{"formula": "Bi2Y", "sg": "Pnma, No. 62", "xc": "r2SCAN+rVV10", "bulk resistivity times mean free path along the axis where the product is largest [×10⁻¹⁶ Ω m²]": 44.9}